DFT results

tetragonal Br₈CsRbTl₂ (I4̄) was studied in r2SCAN+rVV10, where its cell volume equals 932.6 Å³ and its number of formula units Z equals 2.

Within PET-MAD-S 1.6+D3(BJ) (machine-learned potential), monoclinic AlAs₃In₂ (Cm) is found to have a cell volume (12 atoms) of 312.2 Å³.

GeSb2Te4 (I-4m2) was studied in SevenNet-0 (machine-learned potential), where its cell volume (14 atoms) equals 455.7 Å³.

Within rigid-ion Morse (force field), monoclinic O₈Sc₄Ti (C2/m) (remark: doubtful: it relaxed to a cell whose proportions differ from the given one's by over 8%) is found to have a cell volume of 345.5 Å³, a number of atoms in the cell of 26 and a volume per atom of 13.29 Å³.

rhombohedral AsI₆K₂Na (R3) was studied in r2SCAN+rVV10, where its cell volume (hexagonal axes, 30 atoms) equals 1172 Å³.

Within r2SCAN+rVV10, CPbZr₂ MAX phase is found to have a cell volume of 147.9 Å³ and a number of atoms in the cell of 8.

Within PBEsol, trigonal C₃Si₂Ti (P3m1) is found to have a cell volume of 66.95 Å³ and a number of atoms in the cell of 6.

orthorhombic Ca₂MgTe₃ (Immm) was studied in LDA, where its cell volume (Z = 2) equals 342.7 Å³ and its volume per atom equals 28.56 Å³.

B2 AgSc was studied in r2SCAN, where its cell volume equals 39.90 Å³, its number of atoms in the cell equals 2 and its volume per atom equals 19.95 Å³.

tetragonal Mg₂SSe (P4̄m2) was studied in MS1, where its cell volume equals 98.46 Å³ and its number of formula units Z equals 1.

Within r2SCAN, CsCl-type GdZn is found to have a cell volume of 46.06 Å³, a number of atoms in the cell of 2 and a volume per atom of 23.03 Å³.

B1 magnesium telluride was studied in MS-B86bl, where its cell volume equals 213.4 Å³, its number of formula units Z equals 4 and its volume per atom equals 26.67 Å³.

tetragonal As₂Ga₃P (I4̄m2) was studied in MACE-MPA-0 (machine-learned potential), where its cell volume equals 272.1 Å³, its number of atoms in the cell equals 12 and its volume per atom equals 22.68 Å³.

Within r2SCAN+rVV10, orthorhombic ClI₂PbTl (Cmcm) is found to have a cell volume (20 atoms) of 740.4 Å³.

TiSn3S8 (R-3m) was studied in optB86b-vdW, where its cell volume (hexagonal axes, Z = 3) equals 810.9 Å³ and its volume per atom equals 22.52 Å³.

trigonal Bi₇Hg₄Sb (P3m1) was studied in r2SCAN, where its cell volume (Z = 1) equals 399.9 Å³.